Calculations on BeSi4O9 (#9) with a search for surface states (r2SCAN) yield a calculated surface electronic gap from a semilocal exchange-correlation functional of 6.22 eV.